Calculated properties

Pnnm In4Se3(100) on R-3m RbErS2(10-11)
functional: r2SCAN+rVV10 with HSE06 band edges
remark: 4f levels left out
valence band offset ΔE_v (positive if lower in RbErS2): 1.15 eV
conduction band offset ΔE_c (positive if lower in RbErS2): -1.39 eV

P-4m2 AlInAs2(001) [zincblende (100)] on I-42d ZnSnAs2(100), fit 3
functional: r2SCAN+rVV10 with HSE06 band edges
remark: not checked against measurements
valence band offset ΔE_v (positive if lower in ZnSnAs2): -0.40 eV
conduction band offset ΔE_c (positive if lower in ZnSnAs2): 0.36 eV

rhombohedral Al2O3(0001) with a KNdTe2(0001) overlayer
functional: r2SCAN+rVV10 with HSE06 band edges
remark: 4f levels left out
valence band offset ΔE_v (positive if lower in Al2O3): 3.03 eV
conduction band offset ΔE_c (positive if lower in Al2O3): -3.58 eV

Mg2V2O7(001) with a tetragonal GeO2(100) overlayer
functional: r2SCAN+rVV10 with HSE06 band edges
valence band offset ΔE_v (positive if lower in Mg2V2O7): 0.06 eV
conduction band offset ΔE_c (positive if lower in Mg2V2O7): -0.41 eV

MgGeP2(001) with a CuBr(100) overlayer
functional: r2SCAN+rVV10 with HSE06 band edges
remark: this method missed its lab check
valence band offset ΔE_v (positive if lower in MgGeP2): 0.63 eV
conduction band offset ΔE_c (positive if lower in MgGeP2): 0.73 eV

Ga2Se3(010) with a ZnSe(110) overlayer
functional: r2SCAN+rVV10 with HSE06 band edges
valence band offset ΔE_v (positive if lower in Ga2Se3): 0.0929 eV
conduction band offset ΔE_c (positive if lower in Ga2Se3): 0.379 eV

SrTiO3(110) with a RbSmO2(10-14) overlayer
functional: r2SCAN+rVV10 with HSE06 band edges
remark: 4f levels left out
valence band offset ΔE_v (positive if lower in SrTiO3): 0.922 eV
conduction band offset ΔE_c (positive if lower in SrTiO3): 2.47 eV

CuBr(100) with a NiO(100) overlayer
functional: r2SCAN+rVV10 with HSE06 band edges
valence band offset ΔE_v (positive if lower in CuBr): -0.99 eV
conduction band offset ΔE_c (positive if lower in CuBr): 1.45 eV

ScPtSb(110) with an AlGaAs2(112) [zincblende (110)] overlayer
functional: r2SCAN+rVV10 with HSE06 band edges
valence band offset ΔE_v (positive if lower in ScPtSb): -0.979 eV
conduction band offset ΔE_c (positive if lower in ScPtSb): -0.00609 eV

SnO2(100) with a Ba2ZrS4(001) overlayer
functional: r2SCAN+rVV10 with HSE06 band edges
valence band offset ΔE_v (positive if lower in SnO2): 1.80 eV
conduction band offset ΔE_c (positive if lower in SnO2): 0.304 eV

Pnma YScO3(110) on P63/mmc BaNiO3(10-10)
functional: r2SCAN+rVV10 with HSE06 band edges
valence band offset ΔE_v (positive if lower in BaNiO3): 0.22 eV
conduction band offset ΔE_c (positive if lower in BaNiO3): 3.33 eV

R-3 BiI3(01-12) on I4mm BaSrTi2O6(110) [perovskite (100)]
functional: r2SCAN+rVV10 with HSE06 band edges
valence band offset ΔE_v (positive if lower in BaSrTi2O6): 1.72 eV